First-principles data

AuZnRbSe2 (Cmme)
functional: r²SCAN+rVV10
energy offset between the first and second valence bands: 0.54 eV

GaAuO2 (R-3m)
functional: DFT (r2SCAN)
energy offset between the first and second valence bands: 1.56 eV

Tl5Hg2I4Br5 (I4/mcm)
functional: r²SCAN+rVV10
energy offset between the first and second valence bands: 0.00 eV

SnCd2As4 (Pnma)
functional: r²SCAN+rVV10
energy offset between the first and second valence bands: 0.11 eV

C12H17IO3 (P21)
functional: r²SCAN+rVV10
energy offset between the first and second valence bands: 0.00 eV

Ag3Y2HoS6 (C2/m)
functional: r²SCAN+rVV10
energy offset between the first and second valence bands: 0.00 eV

Rb4P2O7 (P63/mmc)
functional: DFT (r2SCAN)
energy offset between the first and second valence bands: 0.00 eV

FrYTe2 (R-3m)
functional: r²SCAN+rVV10
energy offset between the first and second valence bands: 0.00 eV

GaLaCs2Cl6 (Fm-3m)
functional: r²SCAN+rVV10
energy offset between the first and second valence bands: 2.23 eV

HgAg2SiTeS3 (Cm)
functional: r²SCAN+rVV10
energy offset between the first and second valence bands: 0.66 eV

Pt(NH3)2(OH)Cl·H2O (P21/c)
functional: r²SCAN+rVV10
energy offset between the first and second valence bands: 0.00 eV

ordered Cs1.5Rb0.5AgP (Pm)
functional: r²SCAN+rVV10
energy offset between the first and second valence bands: 0.45 eV

Cs2TeBr4Cl2 (I4/mmm)
functional: r²SCAN+rVV10
energy offset between the first and second valence bands: 0.83 eV

C9H18N2O3S (P-1)
functional: r²SCAN+rVV10
energy offset between the first and second valence bands: 0.00 eV

C12H14N2O2 (P-1)
functional: r²SCAN+rVV10
energy offset between the first and second valence bands: 0.38 eV

AuRbSiS3 (C2/m)
functional: r²SCAN+rVV10
energy offset between the first and second valence bands: 0.19 eV

Al4CdO7 (C2/c)
functional: DFT (r2SCAN)
energy offset between the first and second valence bands: 0.30 eV

Sr3Si2P4 (C2/c)
functional: r²SCAN+rVV10
energy offset between the first and second valence bands: 0.15 eV

AlMgRbCl6 (P-31c)
functional: r²SCAN+rVV10
energy offset between the first and second valence bands: 0.00 eV

alpha-ADN (N4H4O4)
functional: r²SCAN+rVV10
energy offset between the first and second valence bands: 0.00 eV

CdGeO3 (C2/c)
functional: DFT (r2SCAN)
energy offset between the first and second valence bands: 0.00 eV

CaSiF6 (R-3)
functional: DFT (r2SCAN)
energy offset between the first and second valence bands: 0.00 eV

NaDyP2S6 (P-1)
functional: DFT (r2SCAN)
energy offset between the first and second valence bands: 0.07 eV

Ba6Ca6MgC13O39 (R3)
functional: DFT (r2SCAN)
energy offset between the first and second valence bands: 0.15 eV